Formula	Symmetry	Theory	Result	experiment
MgS	R3m, rhombohedral	r2SCAN shifted to the HSE06 gap	refractive index at long wavelengths 1.97; electronic permittivity 3.87; refractive index at 589 nm 2.02; birefringence at long wavelengths 0.005; birefringence at 589 nm 0.006; Abbe number 25	MgS (B1, Fm-3m): refractive index 2.271 (at 589 nm); MgS (rock salt, Fm-3m): electronic permittivity 5.1
Li$_3$N$_3$U	Pm-3m, cubic	r2SCAN shifted to the HSE06 gap	refractive index at long wavelengths 2.79; electronic permittivity 7.80; refractive index at 589 nm 3.32; onset of direct absorption at 1 per μm 2.35 eV; calculated onset above band gap 1.34 eV; onset of direct absorption at 10 per μm 2.44 eV	-
(C4N2S6F4)(AsF6)2	P-1	r2SCAN+rVV10 shifted to the HSE06 gap	refractive index at long wavelengths 2.19; electronic permittivity 4.80; birefringence at long wavelengths 0.965; birefringence at 589 nm 2.108; onset of direct absorption at 1 per μm 1.23 eV	-
NpO$_5$P	Pnma, orthorhombic	r2SCAN shifted to the HSE06 gap	refractive index at long wavelengths 1.88; electronic permittivity 3.52; refractive index at 589 nm 1.92; birefringence at long wavelengths 0.204; birefringence at 589 nm 0.223; Abbe number 24	-
Na2Ag2MnCl6	C2/m	r2SCAN+U+rVV10 shifted to the HSE06 gap	refractive index at long wavelengths 1.81; electronic permittivity 3.27; refractive index at 589 nm 1.84; birefringence at long wavelengths 0.015; birefringence at 589 nm 0.019; Abbe number 37	-
C$_{22}$H$_{12}$MnO$_8$	P-1, triclinic	r2SCAN+rVV10 shifted to the HSE06 gap	refractive index at long wavelengths 1.85; electronic permittivity 3.42; refractive index at 589 nm 1.91; birefringence at long wavelengths 0.469; birefringence at 589 nm 0.552; Abbe number 18	-
CrGaMn$_2$O$_6$	P1, triclinic	r2SCAN+U shifted to the HSE06 gap	refractive index at long wavelengths 2.33; electronic permittivity 5.41; refractive index at 589 nm 2.55; birefringence at long wavelengths 0.235; birefringence at 589 nm 0.405; onset of direct absorption at 1 per μm 2.59 eV	-
Rb2LiScBr6	Fm-3m	r2SCAN+rVV10 shifted to the HSE06 gap	refractive index at long wavelengths 1.83; electronic permittivity 3.34; refractive index at 589 nm 1.87; Abbe number 24; onset of direct absorption at 1 per μm 4.46 eV; calculated onset above band gap 0.11 eV	-
HfLi$_6$N$_6$Ti$_2$	P-3, trigonal	r2SCAN shifted to the HSE06 gap	refractive index at long wavelengths 2.63; electronic permittivity 6.92; refractive index at 589 nm 2.84; birefringence at long wavelengths 0.425; birefringence at 589 nm 0.566; Abbe number 9.3	-
CeNa$_4$S$_8$Y$_3$	R-3m, rhombohedral	r2SCAN shifted to the HSE06 gap	refractive index at long wavelengths 2.05; electronic permittivity 4.20; refractive index at 589 nm 2.11; birefringence at long wavelengths 0.093; birefringence at 589 nm 0.106; Abbe number 25	-
LiRuF5	C2/c	r2SCAN shifted to the HSE06 gap	refractive index at long wavelengths 1.69; electronic permittivity 2.84; refractive index at 589 nm 1.74; birefringence at long wavelengths 0.117; birefringence at 589 nm 0.186; onset of direct absorption at 1 per μm 2.76 eV	-
KCoSnO4	P2/m	r2SCAN+U shifted to the HSE06 gap	refractive index at long wavelengths 1.89; electronic permittivity 3.56; refractive index at 589 nm 1.94; birefringence at long wavelengths 0.205; birefringence at 589 nm 0.236; Abbe number 25	-
BiBr$_6$Cs$_2$Li	Fm-3m, cubic	r2SCAN+rVV10 shifted to the HSE06 gap	refractive index at long wavelengths 1.99; electronic permittivity 3.96; refractive index at 589 nm 2.08; Abbe number 16; onset of direct absorption at 1 per μm 4.12 eV; calculated onset above band gap 0.43 eV	-
AlCLuO	P6$_3$mc, hexagonal	r2SCAN shifted to the HSE06 gap	refractive index at long wavelengths 2.51; electronic permittivity 6.28; refractive index at 589 nm 2.66; birefringence at long wavelengths 0.212; birefringence at 589 nm 0.282; onset of direct absorption at 1 per μm 3.40 eV	-
Cl$_6$Tl$_3$V	P2$_1$/c, monoclinic	r2SCAN+U+rVV10 shifted to the HSE06 gap	refractive index at long wavelengths 2.00; electronic permittivity 4.01; refractive index at 589 nm 2.07; birefringence at long wavelengths 0.009; birefringence at 589 nm 0.010; onset of direct absorption at 1 per μm 2.71 eV	-
N$_8$Sr$_4$Th$_3$Zr	R-3m, rhombohedral	r2SCAN shifted to the HSE06 gap with spin–orbit coupling	refractive index at long wavelengths 2.66; electronic permittivity 7.05; refractive index at 589 nm 2.87; birefringence at long wavelengths 0.206; birefringence at 589 nm 0.028; onset of direct absorption at 1 per μm 1.28 eV	-
F$_6$InTl$_2$V	P-1, triclinic	r2SCAN+U shifted to the HSE06 gap	refractive index at long wavelengths 1.85; electronic permittivity 3.42; refractive index at 589 nm 1.90; birefringence at long wavelengths 0.056; birefringence at 589 nm 0.067; Abbe number 24	-
CaCrO$_3$	C2/c, monoclinic	r2SCAN+U shifted to the HSE06 gap	refractive index at long wavelengths 2.60; electronic permittivity 6.75; refractive index at 589 nm 3.13; birefringence at long wavelengths 0.475; birefringence at 589 nm 1.110; onset of direct absorption at 1 per μm 2.09 eV	-
AgTaTeO6	P-31c	r2SCAN shifted to the HSE06 gap	refractive index at long wavelengths 2.03; electronic permittivity 4.11; refractive index at 589 nm 2.11; birefringence at long wavelengths 0.132; birefringence at 589 nm 0.165; onset of direct absorption at 1 per μm 2.51 eV	-
α-Hg$_2$MoO$_4$	-	r2SCAN+rVV10 shifted to the HSE06 gap	refractive index at long wavelengths 2.52; electronic permittivity 6.37; refractive index at 589 nm 2.75; birefringence at long wavelengths 0.431; birefringence at 589 nm 0.604; onset of direct absorption at 1 per μm 2.58 eV	-
Ni$_2$O$_8$Te$_3$	C2/c, monoclinic	r2SCAN+U shifted to the HSE06 gap	refractive index at long wavelengths 2.07; electronic permittivity 4.27; refractive index at 589 nm 2.13; birefringence at long wavelengths 0.128; birefringence at 589 nm 0.145; Abbe number 25	-
F$_6$GaIn$_3$	Fmmm, orthorhombic	r2SCAN shifted to the HSE06 gap	refractive index at long wavelengths 2.17; electronic permittivity 4.73; refractive index at 589 nm 2.65; birefringence at long wavelengths 0.552; birefringence at 589 nm 1.417; onset of direct absorption at 1 per μm 1.85 eV	-
Ag$_2$BaCrS$_4$	I222, orthorhombic	r2SCAN shifted to the HSE06 gap	refractive index at long wavelengths 2.96; electronic permittivity 8.77; refractive index at 589 nm 2.72; birefringence at long wavelengths 0.278; birefringence at 589 nm 0.252; onset of direct absorption at 1 per μm 0.83 eV	-
beta-Gd$_2$Mo$_3$O$_{12}$	P-42$_1$m, tetragonal	r2SCAN shifted to the HSE06 gap	refractive index at long wavelengths 1.91; electronic permittivity 3.66; refractive index at 589 nm 1.96; birefringence at long wavelengths 0.029; birefringence at 589 nm 0.032; Abbe number 29	Gd2Mo3O12 (phase not stated): refractive index 1.9342 (at 457.9 nm, greatest principal value)